## Fe<sub>7</sub>SnAl<sub>4</sub> (P-3m1, no. 164)
HSE results
conventional cell volume: 164.5 Å³
number of formula units Z: 1
volume per atom: 13.71 Å³

## Ti2InGa (P4/mmm)
HISS results
conventional cell volume (4 atoms): 67.83 Å³

## RuAgCu2 (Pmm2)
HSE results
conventional cell volume: 55.34 Å³
number of atoms in the cell: 4

## RbSbV<sub>2</sub>O<sub>6</sub> (I-42m, no. 121)
GGA-PBEsol results
remark: doubtful
conventional cell volume (Z = 2): 222.7 Å³

## Ca<sub>2</sub>TiF<sub>6</sub> (I4/mmm, no. 139)
r²SCAN+U results
conventional cell volume (18 atoms): 229.1 Å³

## tantalum metal (Im-3m, no. 229)
GGA-PBE results
conventional cell volume (2 atoms): 36.61 Å³

## beryllium sulphide (P4<sub>2</sub>/mnm, no. 136)
GGA-PBEsol results
conventional cell volume: 118.8 Å³
number of atoms in the cell: 8

## RbReF<sub>6</sub> (R-3m, no. 166)
r²SCAN results
conventional cell volume (hexagonal axes, 24 atoms): 391.7 Å³
volume per atom: 16.32 Å³

## C<sub>14</sub>H<sub>6</sub>CoKN<sub>2</sub>O<sub>8</sub> (I4<sub>1</sub>/a, no. 88)
r²SCAN+rVV10 results
conventional cell volume: 1320 Å³
number of atoms in the cell: 128

## Mn<sub>5</sub>Si (P-62m, no. 189)
GGA-PBEsol results
conventional cell volume (6 atoms): 62.91 Å³

## Mg<sub>7</sub>Ga (P-6m2, no. 187)
OFR2 results
conventional cell volume (Z = 1): 166.6 Å³

## MgHg<sub>3</sub>Se<sub>3</sub>Te (P3m1, no. 156)
GGA-PBEsol results
conventional cell volume: 237.4 Å³
number of formula units Z: 1
volume per atom: 29.68 Å³